Simulation summary

R-3m NaErS2(0001) on R-3m RbErO2(10-14) by r2SCAN+rVV10 -> interfacial work of separation 0.693 J/m², shortest nearest-neighbor distance across the interface 2.17 Å, dipole potential step across the interface -0.459 eV
orthorhombic BiInO<sub>3</sub> (110)/cubic CaSe (100) junction by r2SCAN+rVV10 -> interfacial work of separation 0.63 J/m², shortest nearest-neighbor distance across the interface 2.26 Å, dipole potential step across the interface -0.26 eV
fcc Au (111)/cubic Na<sub>2</sub>Se (111) junction by r2SCAN+rVV10 (remark: this method failed a lab check: work of separation) -> interfacial work of separation 0.595 J/m²
6H SiC (0001)A/cubic BP (111)B junction by r2SCAN+rVV10 -> interfacial work of separation 5.60 J/m², shortest nearest-neighbor distance across the interface 1.83 Å, dipole potential step across the interface -1.12 eV